Computed values

With r2SCAN meta-GGA, we obtain for monoclinic CuLa3O6 (space group P2/m) a highest polar longitudinal frequency of 635 cm-1. Calculations on tetragonal silicon(IV) iodide (space group I-42m) with r2SCAN+D3(BJ) yield a lowest optical phonon at the zone centre (negative if imaginary) of 31.01 cm⁻¹. With DFT (PBEsol), we obtain for triclinic Li2Cs2SeS (space group P-1) (remark: doubtful: it relaxed to a cell whose proportions differ from the given one's by over 8%) a formation energy of -1.03 eV per atom. With r2SCAN+rVV10, we obtain for monoclinic Hg2AgCs2Br8 (space group C2/m) a states at the Fermi level of 0.17 per eV per atom. Calculations on CaAuZn3 (space group I4mm) with DFT (PBEsol) yield a bulk modulus of 71 GPa. Calculations on crystalline W3ZrN4 on amorphous ZrO2 with 7 O/nm² between them with r2SCAN meta-GGA (remark: a learned potential made the glass) yield a work function of the parted electrode of 5.470 eV. With HSE06 hybrid DFT, we obtain for the rhombohedral Ni7Ti6(10-11) surface (space group R-3m) (thickness t = 4.0 Å) a calculated band gap of 0.00 eV. Calculations on tetragonal Zn2Hg2Se3Te (space group P-4m2) with PET-OMat-S (machine-learned potential) yield a lowest optical phonon at the zone centre (negative if imaginary) of 20.18 cm⁻¹. With r2SCAN meta-GGA, we obtain for tetragonal RhNi9Cr2 (space group P4/mmm) a mean Bader charge (Cr) of 0.82 e, a mean Bader charge (Ni) of -0.15 e and a mean Bader charge (Rh) of -0.29 e. Calculations on ErZnGa (space group P63/mmc) with r2SCAN meta-GGA yield an electrons per atom (filled shells, Er 5d) of 2.3, a band centre from the Fermi level (filled shells, Er 5d) of -2.34 eV, an electrons per atom (filled shells, Zn 3d) of 9.9, a band centre from the Fermi level (filled shells, Zn 3d) of -7.55 eV, an electrons per atom (filled shells, Ga 4s) of 1.3 and a band centre from the Fermi level (filled shells, Ga 4s) of -6.76 eV. With DFT-LDA, we obtain for tetragonal Mo2CdCaO8 (space group I-4) (remark: doubtful: it includes the strain energy of another functional's geometry) a formation energy of -2.46 eV per atom. Calculations on tetragonal Ba4PBiO (space group I4mm) with DFT (PBEsol) yield an elastic constant C13 of 22.12 GPa, an elastic constant C33 of 66.39 GPa, an elastic constant C44 of 14.60 GPa, a Poisson's ratio (Hill average) of 0.297, a longitudinal speed of sound in a polycrystal of 3.273 km/s and a transverse speed of sound in a polycrystal of 1.758 km/s. With r2SCAN meta-GGA, we obtain for tetragonal Ga2Ir3V (space group P4/mmm) a bulk modulus of 254 GPa. Calculations on the orthorhombic ZrDy2S5(100) surface (space group Pnma) (outermost layer half a plane of Zr2S2, subsurface 2 S, from the bulk band edges) with HSE06 hybrid DFT (remark: 4f levels left out) yield a surface electron affinity of 3.85 eV. Calculations on monoclinic Ni4GeSi3 (space group P2_1/m) with r2SCAN meta-GGA yield a mean phonon frequency (Ni) of 207 cm-1, a mean phonon frequency (Ge) of 190 cm-1 and a mean phonon frequency (Si) of 305 cm-1. Calculations on rhombohedral VFeO3 (space group R32) (start: HSE06) with spin-polarised G₀W₀@HSE06 (with r2SCAN+U's spin-orbit coupling added) yield a band gap by G0W0 from HSE06 with spin-orbit coupling of 1.42 eV, a splitting of the conduction edge between the spins by G0W0 from HSE06 with spin-orbit coupling of 1.67 eV and a margin from the conduction edge up to the lowest empty d level by G0W0 from HSE06 with spin-orbit coupling of 0.00 eV.